DFT results

Sr2CoPdO4 in Pmn21, orthorhombic was studied in r2SCAN+U, where its density equals 5.95 g/cm³ and its energy above competing phases equals 27 meV/atom.

CoRu2O6 in Cmmm was studied in r2SCAN+U, where its density equals 6.33 g/cm³.

Within r²SCAN, VRh in Cmmm, orthorhombic is found to have a density of 9.45 g/cm³ and a cohesive energy of 5.49 eV/atom.

Within r2SCAN+U+rVV10, Li2V4O11 in C2/m, monoclinic is found to have a density of 2.57 g/cm³.

Within GGA-PBEsol, BiSbWO6 in Cm, monoclinic is found to have a density of 8.335 g/cm³, a mean distance to the nearest neighbour of 2.003 Å, a lattice constant a of 16.13 Å, a lattice constant b of 3.774 Å, a lattice constant c of 8.174 Å and a β of the conventional cell of 102.0 °.

SiN3Cl in P21/m, monoclinic was studied in GGA-PBEsol, where its density equals 1.845 g/cm³, its mean distance to the nearest neighbour equals 1.534 Å, its lattice constant a equals 5.671 Å, its lattice constant b equals 3.176 Å, its lattice constant c equals 10.64 Å and its β of the conventional cell equals 97.42 °.

SrSb2Te4 in P21/m, monoclinic was studied in r²SCAN, where its density equals 5.30 g/cm³, its energy above competing phases equals 29 meV/atom and its cohesive energy equals 2.93 eV/atom.

Within r²SCAN, Ge3SiO8 in Immm, orthorhombic is found to have a density of 5.80 g/cm³, an energy above competing phases of 53 meV/atom and a cohesive energy of 5.32 eV/atom.

When CdPo (F-43m) is measured, the density is 7.2 g/cm³ (sphalerite). Within r²SCAN, CdPo in F-43m is found to have a density of 6.93 g/cm³, an energy above competing phases of -220 meV/atom, a cohesive energy of 1.99 eV/atom and a states at Fermi level of 0.00 per eV per atom.

Within r²SCAN, CuSiO3 in Pmma, orthorhombic is found to have a density of 3.98 g/cm³, an energy above competing phases of 56 meV/atom and a cohesive energy of 5.48 eV/atom.

Experiment gives LiInTe2 (tetragonal, I-42d) a density of 4.87 g/cm³. chalcopyrite LiInTe2 in I-42d, tetragonal (nonmagnetic calculation) was studied in r2SCAN+rVV10, where its density equals 4.79 g/cm³ and its cohesive energy equals 3.07 eV/atom.

Experiment gives CsLuO2 (phase not stated) a density of 7.8 g/cm³. Within r²SCAN, CsLuO2 in P63/mmc is found to have a density of 7.99 g/cm³, an energy above competing phases of 5 meV/atom and a cohesive energy of 5.54 eV/atom.